Formula & Space group & Functional & Remark & Net magnetic moment [μB per formula unit] \\
\hline
hafnium tungstate (HfW₂O₈) & P3̄m1 & optB86b-vdW & - & 0.00 \\
Ni4 Ta1 & I4/m & PBE & - & 0.00 \\
MoSi & P4/nmm & PBEsol & - & 0.00 \\
Y3Mg3Pt4Au2 & P-3m1 & r2SCAN & - & 0.00 \\
Ba2Ti2Si3O12 & P213 & HSE06 & - & 0.00 \\
Co3 Cu1 Ni2 & P4/mmm & r2SCAN & the magnetic order is undecided & 6.74 \\
half-Heusler titanium cobalt antimonide & - & r2SCAN & - & 0.00 \\
Ge4 Sc2 Ti3 & P2₁/c & r2SCAN & - & 1.64 \\